- triclinic C$_{9}$H$_{6}$O$_{7}$Sr [P$\bar{1}$], negative charge carriers (e⁻): r2SCAN with spin–orbit coupling (remark: The electrons are so heavy that they may hop rather than move in bands, which the calculation assumes) thermoelectric power (TEP) at 600 K with doping of 1e+18 per cubic centimetre -716 uV/K, thermoelectric power (TEP) at 600 K with doping of 1e+19 per cubic centimetre -518 uV/K, thermoelectric power (TEP) at 600 K with doping of 1e+20 per cubic centimetre -318 uV/K, thermoelectric power (TEP) at 600 K with doping of 1e+21 per cubic centimetre -106 uV/K
- orthorhombic Co1 N4 Sr1 Zr2 [Cmcm]: HSE06 hybrid DFT computed band gap 0.97 eV
- K3Np2PuSe6 [C2/m]: r2SCAN+rVV10 shifted to the HSE06 gap refractive index at 589 nm for light polarized along b 2.31, n(589 nm) nearly ⊥ ab 2.29, principal refractive index at 589 nm (4° from a) 2.92
- rhombohedral Cl8 Co2 Cr1 Rb1 [R$\bar{3}$]: r2SCAN+U+rVV10 shifted to the HSE06 gap n$_{∞}$ 1.87, high-frequency relative permittivity 3.50, index of refraction at 589 nm 1.94, optical birefringence (λ → ∞) 0.017, birefringence at 589 nm 0.028, Abbe value 14
- orthorhombic Cu1 F5 Pd1 Rb1 [Imma]: r2SCAN+U n(F 2p) per atom summed over filled states 5.7, VBM-referenced center of mass of the occupied F 2p partial DOS -5.12 eV
- RbDy(SO4)2 [Pnna], at 600 K: r2SCAN meta-GGA median group speed of heat-carrying modes in the direction of best heat conduction 1.9 km s⁻¹, τ$_{median}$ of heat carriers along the axis of largest κ 3.5 ps
- orthorhombic In1 S3 Sm1 [Pmc2$_{1}$]: r2SCAN+rVV10 volume 23.0 Å3/atom
- orthorhombic Ag1 Nb3 O8 [Ibam], carbon at the oxygen position (C$_{\mathrm{O}}$), 8j, frac. coords. 0.01 0.17 0: r2SCAN with HSE06 band edges (remark: further charges may be stable) E(4+/3+) - E$_{VBM}$ 2.18 eV, E$_{CBM}$ - E(4+/3+) 0.86 eV, E(3+/2+) - E$_{VBM}$ 2.19 eV, E$_{CBM}$ - E(3+/2+) 0.85 eV, E(2+/2−) - E$_{VBM}$ 2.21 eV, E$_{CBM}$ - E(2+/2−) 0.83 eV